DFT results

* intermetallic Sr2IrGa in Amm2: G0W0@r2SCAN excited-electron lifetime at 2 eV from one-shot GW 4.1 fs, electron λ_inel (2 eV, G₀W₀) 1.3 nm, electron λ_inel (5 eV, G₀W₀) 0.5 nm, inelastic lifetime τ of 2 eV holes in the G0W0 approximation 4.7 fs, hot-hole inelastic mean free path λh at 2 eV from one-shot GW 0.8 nm
* Mg4Pd2Sn5 in P2/m: r2SCAN meta-GGA mean net atomic charge of Mg from Bader analysis 1.57 e, mean net atomic charge of Pd from Bader analysis -1.66 e, mean net atomic charge of Sn from Bader analysis -0.59 e
* Bi2LuO4F in C2/m: r2SCAN meta-GGA average of the 6 shortest interatomic distances from the Lu site 2.249 angstrom
* intermetallic Zr4RhZn3 in P4/mmm: r2SCAN meta-GGA imaginary part of the dielectric constant due to interband transitions at 0.5 eV 49, imaginary part of the dielectric constant due to interband transitions at 0.75 eV 38, imaginary part of the dielectric constant due to interband transitions at 1 eV 38, imaginary part of the dielectric constant due to interband transitions at 1.25 eV 37, imaginary part of the dielectric constant due to interband transitions at 1.5 eV 28, imaginary part of the dielectric constant due to interband transitions at 2 eV 23
* magnetite (Fe3O4): r2SCAN+D4 computed bandgap energy 0.00 eV
* NaInO2 (sodium indium oxide) in R-3m: PBEsol+D3(BJ) volume 12.0 Å^3/atom
* AcMg3Sb3 (actinium magnesium antimonide) in R-3, Ac-site Zn: the study of a defect (r2SCAN+rVV10, against HSE06's band edges) defect formation energy E_f (EF at midgap, most favorable chemical potentials) 1.40 eV
* Cu2ZnGeS4 in Ama2: HLE17 median photon energy hν for optical transitions 5.875 eV